PET-MAD, harmonic, at constant volume, on a structure that the potential relaxed and DFT didn't predicts that Pt3Zn5Sn2 (No. 164) has a harmonic heat capacity at 298 K by a learned potential of 241 J/(mol K).
DFT (r2SCAN) gives Ir5Pt (No. 65) an energy above hull of 46 meV/atom, a cohesive energy of 6.84 eV/atom, a states at Fermi level of 1.03 per eV per atom, an unenhanced Sommerfeld coefficient of 14.58 mJ/(mol K²), a density of 22.24 g/cm³ and a formation energy with spin-orbit coupling of 0.051 eV/atom.
DFT (r2SCAN) gives K2PtNpO6 (No. 139) an energy above hull of 115 meV/atom, a cohesive energy of 4.86 eV/atom, a states at Fermi level of 0.41 per eV per atom, an unenhanced Sommerfeld coefficient of 9.7 mJ/(mol K²), a density of 6.29 g/cm³ and a formation energy with spin-orbit coupling of -2.029 eV/atom.
r2SCAN+rVV10 predicts that SrPtAuBi2 (No. 11) has an energy above hull of 47 meV/atom, a cohesive energy of 3.96 eV/atom, a states at Fermi level of 0.32 per eV per atom, an unenhanced Sommerfeld coefficient of 3.80 mJ/(mol K²), a density of 11.37 g/cm³ and a formation energy with spin-orbit coupling of -0.509 eV/atom.
DFT (r2SCAN) predicts that ZrNiBi (F-43m) has a vibrational entropy (50 K) of 15.6 J/(mol K), a vibrational entropy (100 K) of 45.9 J/(mol K), a vibrational entropy (200 K) of 90.0 J/(mol K), a vibrational entropy (298 K) of 118.2 J/(mol K), a vibrational entropy (600 K) of 169.5 J/(mol K) and a vibrational entropy (1000 K) of 207.6 J/(mol K).
DFT (r2SCAN) predicts that YNi3P2 (No. 12) has an energy above hull of 57 meV/atom, a cohesive energy of 5.08 eV/atom, a states at Fermi level of 0.67 per eV per atom, an unenhanced Sommerfeld coefficient of 9.48 mJ/(mol K²) and a density of 6.72 g/cm³.
PBEsol+DMFT gives In3Ag2Co2Sb3 (No. 156) (uniaxial strain ε = -1.2% along [1-100]) an electronic heat capacity coefficient γ of 15.19 mJ/(mol K²).
a learned potential, quasi-harmonic to first order, at constant pressure, without any electrons' part, on a structure that the potential relaxed and DFT didn't predicts that BeGaBO4 (No. 146) has a heat capacity at constant pressure at 300 K by a learned potential of 98.0 J/(mol K).
DFT (r2SCAN) gives beryllium selenide (BeSe) (No. 136) an isochoric heat capacity (50 K) of 8.0 J/(mol K), an isochoric heat capacity (100 K) of 18.8 J/(mol K), an isochoric heat capacity (200 K) of 32.6 J/(mol K), an isochoric heat capacity (298 K) of 40.0 J/(mol K), an isochoric heat capacity (600 K) of 47.0 J/(mol K) and an isochoric heat capacity (1000 K) of 48.8 J/(mol K).
DFT (r2SCAN) predicts that Sr2Zn4AlSn3 (No. 115) has an energy above hull of 11 meV/atom, a cohesive energy of 2.67 eV/atom, a states at Fermi level of 0.22 per eV per atom, an unenhanced Sommerfeld coefficient of 5.2 mJ/(mol K²), a density of 5.87 g/cm³ and a formation energy with spin-orbit coupling of -0.388 eV/atom.
DFT (r2SCAN) predicts that SrAg3O4 (No. 223) has an energy above hull of 0.0 meV/atom, a cohesive energy of 3.70 eV/atom, a states at Fermi level of 0.36 per eV per atom, an unenhanced Sommerfeld coefficient of 6.80 mJ/(mol K²) and a density of 7.09 g/cm³.
DFT (r2SCAN) predicts that Nb8Sn2Ge (No. 12) has an energy above hull of 112 meV/atom, a cohesive energy of 5.81 eV/atom, a states at Fermi level of 0.66 per eV per atom, an unenhanced Sommerfeld coefficient of 17.1 mJ/(mol K²), a density of 8.66 g/cm³ and a formation energy with spin-orbit coupling of -0.193 eV/atom.